First-principles data

Q: What does GAM give for Al₅P₂AsSb₂ (space group I-4m2, #119)?
A: The incompressibility is 61 GPa.

Task: estimate the DFT (r2SCAN) result for Ti2RhAl (space group I4/mmm).
Answer: Rh-site Vzz -1.58 ×10²¹ V/m², rhodium electric field gradient (EFG) asymmetry parameter 0.00 and Al-site Vzz 0.02 ×10²¹ V/m²

Task: estimate the DFT (r2SCAN) result for VScMgS₄ (space group Imma, #74).
Answer: single-crystal elastic constant C11 120 GPa, single-crystal elastic constant C12 48.1 GPa, single-crystal elastic constant C13 66.4 GPa, single-crystal elastic constant C22 131 GPa, single-crystal elastic constant C23 67.0 GPa and single-crystal elastic constant C33 97.8 GPa

Q: What does r2SCAN+rVV10 shifted to the HSE06 gap give for C20H10O18Sm2 (space group P-1)?
A: The n(0) is 1.79, the electronic dielectric constant is 3.22, the n at 589 nm is 1.84, the birefringence in the long-wavelength limit is 0.266, the birefringence Δn at 589 nm is 0.307 and the Abbe number (νd) is 21.

Task: estimate the r2SCAN+rVV10 result for Y₂Se₃ (space group Fddd, #70).
Answer: avg. Bader charge (Y) 1.96 e and avg. Bader charge (Se) -1.31 e

Q: What does DFT (r2SCAN) give for Sc₆YS₈ (space group Fm-3m, #225)?
A: The 4d-projected electron count per Y site in the occupied bands is 2.1, the 3d-projected electron count per Sc site in the occupied bands is 1.9, the 3p-projected electron count per S site in the occupied bands is 4.8 and the sulfur 3p band centre (filled states only, Fermi level at zero) is -5.06 eV.

Task: estimate the DFT (r2SCAN) result for ordered Hf₀.₇₅Ti₀.₂₅O₂ (space group P-1, #2).
Answer: highest polar longitudinal optical phonon frequency 817 1/cm

Task: estimate the DFT (r2SCAN) result for PtNi₂P (space group Cmcm, #63).
Answer: bare intraband plasma frequency ħω_p 4.15 eV, smallest principal Drude plasma energy ħω_p 3.47 eV, lowest plasmon energy 21.85 eV, plasmonic quality factor −ε1/ε2 at 633 nm 0.13, absorptance averaged over the solar spectrum in the opaque limit 44 % and light transmittance τv of a 10 nm layer 28 %

Q: What does r2SCAN+rVV10 give for C₁₃H₁₅AlN₂ (space group P-1, #2)?
A: The avg. Bader charge (N) is -1.50 e, the avg. Bader charge (H) is 0.03 e, the avg. Bader charge (Al) is 2.42 e and the avg. Bader charge (C) is 0.01 e.

Task: estimate the DFT (r2SCAN) result for PdLa₂Sr (space group Cmcm, #63).
Answer: orbital-resolved DOS at EF for Sr 4d (eV⁻¹ per Sr atom) 0.51, orbital-resolved DOS at EF for La 5d (eV⁻¹ per La atom) 1.14, orbital-resolved DOS at EF for La 4f (eV⁻¹ per La atom) 0.088 and orbital-resolved DOS at EF for Pd 4d (eV⁻¹ per Pd atom) 0.088

Q: What does HSE06+SOC give for electrons in Sr(IO3)2·H2O (space group C2/c)?
A: The thermopower S with 1e+18 carriers/cm³ at 600 K is -678 μV K⁻¹, the thermopower S with 1e+19 carriers/cm³ at 600 K is -480 μV K⁻¹, the thermopower S with 1e+20 carriers/cm³ at 600 K is -286 μV K⁻¹ and the thermopower S with 1e+21 carriers/cm³ at 600 K is -109 μV K⁻¹.

Task: estimate the DFT (r2SCAN) result for YLa₅N₆ (space group C2/m, #12).
Answer: avg. Bader charge (La) 1.81 e, avg. Bader charge (Y) 1.98 e and avg. Bader charge (N) -1.84 e

Task: estimate the DFT (r2SCAN) result for Au₁₂AgPd₃ (space group P4/mmm, #123).
Answer: N(EF) with SOC 0.36 per eV per atom

Task: estimate the r2SCAN+rVV10 result for GeIrSe4 (space group C2/m).
Answer: real part of the dielectric function at 633 nm 13 and optical dielectric constant (imaginary part, 633 nm) 7.2

Q: What does hybrid DFT (HSE06) give for the complex formed by a La-for-Hf substitution and a F-for-O substitution in HfSiO₄ (space group I4₁/amd, #141) (remark: shallow levels aren't counted)?
A: The highest stable charge state q_max is 1 e.

Task: estimate the r2SCAN+rVV10 result for LiCl₂ (space group P-1, #2).
Answer: E_hull 48 meV/atom, cohesive energy (E_coh) 2.85 eV atom⁻¹ and ρ_calc 2.07 g/cm^3

Task: estimate the DFT (r2SCAN) result for In₃Rh₂Ba₂ (space group C2/m, #12).
Answer: electronic density of states at the Fermi level N(EF) 0.42 per eV per atom

Task: estimate the DFT (r2SCAN) result for Ga₂Ir₂Sr₂B (space group C2/m, #12).
Answer: orbital-resolved DOS at EF for Sr 4d (eV⁻¹ per Sr atom) 0.38, orbital-resolved DOS at EF for Ir 5d (eV⁻¹ per Ir atom) 0.35, orbital-resolved DOS at EF for Ga 4s (eV⁻¹ per Ga atom) 0.057, orbital-resolved DOS at EF for Ga 4p (eV⁻¹ per Ga atom) 0.46 and orbital-resolved DOS at EF for B 2p (eV⁻¹ per B atom) 0.28

Task: estimate the hybrid DFT (HSE06) result for C on Sb's site in CdAlSbS (space group R3m).
Answer: acceptor level (-1/0) above Ev 0.05 eV and acceptor level (-1/0) below Ec 0.99 eV

Q: What does r2SCAN+rVV10 give for PtBa₆N (space group P-31m, #162)?
A: The 5p-projected electron count per Ba site in the occupied bands is 6.0, the barium 5p band centre (filled states only, Fermi level at zero) is -14.28 eV, the 5d-projected electron count per Pt site in the occupied bands is 9.5, the platinum 5d band centre (filled states only, Fermi level at zero) is -3.21 eV, the 2p-projected electron count per N site in the occupied bands is 4.8 and the nitrogen 2p band centre (filled states only, Fermi level at zero) is -2.02 eV.

Q: What does Hartree-Fock give for ScLuAs₂O₈ (space group I-4, #82)?
A: The transverse acoustic velocity vT in polycrystalline form is 3.716 km/s and the Debye temperature from elastic constants is 555.3 K.

Task: estimate the vdW-DF-cx result for VLaNaO₄ (space group P4/nmm, #129) (remark: not the ground state).
Answer: net magnetic moment μ 0.11 Bohr magnetons per atom

Q: What does DFT (r2SCAN) give for NbN (space group I4₁md, #109)?
A: The static dielectric constant is 25.1.

Task: estimate the r2SCAN+rVV10 result for C36H38N4O2 (space group C2).
Answer: average volume of carbon atoms by Bader partitioning 9.8 Å³, average volume of hydrogen atoms by Bader partitioning 6.7 Å³, average volume of oxygen atoms by Bader partitioning 14.2 Å³ and average volume of nitrogen atoms by Bader partitioning 14.1 Å³

Q: What does r2SCAN with HSE06 band edges give for a Ti-for-vanadium substitution in RbVO₈P₂ (space group P2₁/c, #14)?
A: The 0–0 transition energy for electron capture starting from charge state 0 is 1.87 eV, the relaxation energy for electron capture in charge state 0 is 1.44 eV, the avg. phonon energy (e⁻ capture at q = 0) is 65 meV, the lower limit of the Huang-Rhys parameter for electron capture at q = 0 is 22.0 and the classical nonradiative multiphonon (NMP) barrier for electron capture in charge state 0 is 0.03 eV.

Q: What does r2SCAN+U+rVV10 give for MnCdNaCl₅ (space group C2/c, #15)?
A: The E_hull is 69 meV/atom and the ρ_calc is 2.99 g/cm^3.

Q: What does DFT (r2SCAN) give for GaIr₂SrGe (space group P4/nmm, #129)?
A: The orbital-resolved DOS at EF for Sr 4d (eV⁻¹ per Sr atom) is 0.29, the orbital-resolved DOS at EF for Ir 5d (eV⁻¹ per Ir atom) is 0.33, the orbital-resolved DOS at EF for Ga 4s (eV⁻¹ per Ga atom) is 0.064, the orbital-resolved DOS at EF for Ga 4p (eV⁻¹ per Ga atom) is 0.32, the orbital-resolved DOS at EF for Ge 4s (eV⁻¹ per Ge atom) is 0.054 and the orbital-resolved DOS at EF for Ge 4p (eV⁻¹ per Ge atom) is 0.20.

Q: What does hybrid DFT (HSE06) give for Mo on In's site in amorphous In2O3 (mean over sites) (remark: this method failed its lab check; a learned potential made the glass; often metastable)?
A: The double donor level (+1/+2) above Ev is 2.66 eV and the double donor level (+1/+2) below Ec is -0.55 eV.

Task: estimate the G₀W₀@r2SCAN result for Lu₃O₄HSe (space group R-3m, #166).
Answer: calculated G0W0 band gap 3.67 eV

Task: estimate the DFT (PBEsol) result for the (110) surface of CuPdV₃ (space group I4mm, #107) (8.5 Å thick).
Answer: electronic density of states near the Fermi level (within about 0.2 eV) 1.033 states/eV per atom

Q: What does MACE-MPA-0 (machine-learned potential) give for Sc₃GeSe₂ (space group Immm, #71)?
A: The frequency of the lowest Γ-point optical mode (negative values denote imaginary frequencies) is 93.75 1/cm.

Task: estimate the r2SCAN+rVV10 result for InK₂Te₂ (space group Cmc2₁, #36).
Answer: electronic density of states at the Fermi level N(EF) 0.11 per eV per atom